[r²SCAN] ZrRhSi (space group Pnma): average C_abs/V of a small sphere in water (λ = 700–1350 nm) = 4.1 μm² per μm³, average C_abs/V of a small sphere in water (λ = 400–700 nm) = 12.6 μm² per μm³
[phonons alone in PBEsol, at 300 K] ordered NbAs0.5P0.5 (space group #187): electron mean free path λ (300 K) = 20.8 nm
[SevenNet-l3i5 (machine-learned potential)] TaNbN (space group #156): lowest zone-center optical phonon frequency (negative if imaginary) = 114.0 cm^-1
[r²SCAN] Ba3Si4B4O17 (space group #1): crystal density = 4.08 g/cm^3, energy above the convex hull of competing phases = 14 meV per atom, cohesive energy (E_coh) = 6.51 eV per atom
[r²SCAN] MgAuBi (space group #216): crystal density = 9.74 g/cm^3, cohesive energy (E_coh) = 2.82 eV per atom, D(EF) = 0.192 per eV per atom
[r2SCAN+rVV10] Ba2Mg3MnSb4 (space group #156): separation ΔE between the top valence band and the next lower band at the hole band edge = 0.14 eV, smallest vertical gap to the next band up among states near the conduction band edge = 0.03 eV, minimum splitting between the top two valence bands near the VBM = 0.07 eV, abs(Ec↑ − Ec↓) = 0.00 eV, magnitude of the exchange splitting of the valence band edge = 0.00 eV
[mBJ] NaNCO (space group R3m), +0.75% biaxial strain in the (0001) plane: electron effective mass = 0.71 m₀
[r²SCAN] LiRuO2 (space group Pnnm): mean atomic volume = 8.7 A^3/atom
[r2SCAN+U] Ba2MnReO6 (space group #225): crystal density = 7.42 g/cm^3, energy above the convex hull of competing phases = -36 meV per atom, D(EF) = 0.33 per eV per atom
[r2SCAN+rVV10] chalcopyrite-type NaPN2: crystal density = 3.20 g/cm^3, energy above the convex hull of competing phases = -227 meV per atom, cohesive energy (E_coh) = 4.42 eV per atom
[GGA-PBEsol] BaAlGeH (space group #156): C33 = 61.97 GPa, C44 = 43.59 GPa, Poisson's ratio (Voigt–Reuss–Hill average) = 0.187, speed of sound (longitudinal, polycrystalline) = 4.658 km/s, aggregate shear-wave velocity VS = 2.889 km/s, elastic-constant Debye temperature TD = 345.7 K
[GGA-PBEsol] tetragonal PbTiO3, under 20 GPa pressure: bulk modulus = 260 GPa; vs measured: PbTiO3 (tetragonal perovskite, P4mm) at ambient pressure: bulk modulus 82.4 GPa (Birch-Murnaghan fit, K0' assumed 4.0, X-ray diffraction compression)